With r²SCAN, we obtain for Mg2CdZn2S5 (space group I-4m2) (at 600 K) a frequency at 50% cumulative lattice thermal conductivity for 100 nm grains of 66 1/cm and a frequency at 90% cumulative lattice thermal conductivity for 100 nm grains of 153 1/cm. Calculations on Ir3RuZr4 (space group I4/mmm, no. 139) with r²SCAN yield a shortest Zr–Ir distance of 2.74 angstrom and a shortest Zr–Ru distance of 2.85 angstrom.